First-principles data

[vdW-DF3-opt1] In2PAs (space group P3m1): unit-cell volume = 324.7 Å³, number of atoms in the cell = 12
[PET-OMat-S (machine-learned potential)] HgAuCsTe2 (space group Cmme, No. 67): unit-cell volume = 798.8 Å³, number of formula units Z = 4
[HSEsol] Al6Rh4TiTa (space group I4/mmm, No. 139): unit-cell volume = 333.1 Å³, number of formula units Z = 2, volume per atom = 13.88 Å³
[PET-OMat-S (machine-learned potential)] InAgAu2Co (space group P3m1, No. 156): unit-cell volume (5 atoms) = 95.30 Å³
[PET-MAD-S 1.6 (machine-learned potential)] Pb4Mg2TeSSe4 (space group C2/m, No. 12): unit-cell volume = 647.4 Å³, number of atoms in the cell = 24, volume per atom = 26.97 Å³
[PBEsol] IrCoMo (space group Imma, No. 74): unit-cell volume = 161.1 Å³, number of atoms in the cell = 12
[WC] Ti2TaSiC4 (space group P3m1, No. 156): unit-cell volume (8 atoms) = 101.2 Å³
[LDA] YNaTe4O10 (space group P4_2/nbc, No. 133): unit-cell volume = 1020 Å³, number of atoms in the cell = 64, volume per atom = 15.94 Å³
[r2SCAN+rVV10] Pd4Cu5 (space group I4/mmm): unit-cell volume = 233.3 Å³, number of atoms in the cell = 18, volume per atom = 12.96 Å³
[rigid-ion Morse (force field)] tetragonal barium titanate (remark: doubtful): unit-cell volume = 64.12 Å³, number of atoms in the cell = 5
[PBE] InAlGa6P8 (space group Pm, No. 6): unit-cell volume = 344.0 Å³, number of formula units Z = 1, volume per atom = 21.50 Å³
[r2SCAN+rVV10] ZnCuMnP2 (space group Pnma, No. 62): unit-cell volume (Z = 4) = 304.4 Å³, volume per atom = 15.22 Å³
[LAK] SnPbTi4 (space group P-6m2, No. 187): unit-cell volume (Z = 1) = 115.5 Å³
[EAM (force field)] CoAg (space group P63/mmc): unit-cell volume (Z = 2) = 57.11 Å³
[r2SCAN] NaK2TlBr4 (space group Cmmm): unit-cell volume = 541.1 Å³, number of atoms in the cell = 16
[HSE06] Pb3Zn3V2TeO14 (space group P321): unit-cell volume = 341.3 Å³, number of atoms in the cell = 23
[HSEsol] ZnNiAs (space group F-43m, No. 216): unit-cell volume (12 atoms) = 171.6 Å³
[r2SCAN] Zn4CdO5 (space group Cmc2_1, No. 36): unit-cell volume = 504.0 Å³, number of formula units Z = 4
[r2SCAN] Zr3Sc12N16 (space group Im-3m, No. 229): unit-cell volume (62 atoms) = 737.2 Å³
[AM05] RhMn3 (space group Pm-3m, No. 221): unit-cell volume = 44.76 Å³, number of formula units Z = 1
[HSE06] wurtzite-derived Zn2PN3: unit-cell volume = 251.7 Å³, number of formula units Z = 4
[Stillinger-Weber (force field)] HgZnCd2SSe3 (space group Pm, No. 6): unit-cell volume = 205.9 Å³, number of formula units Z = 1
[MACE-MPA-0 (machine-learned potential)] InAlSc2Y2Sb6 (space group P2/m, No. 10): unit-cell volume = 330.3 Å³, number of atoms in the cell = 12, volume per atom = 27.52 Å³
[BLYP] SnAg2BaS4 (space group I222, No. 23): unit-cell volume = 457.0 Å³, number of atoms in the cell = 16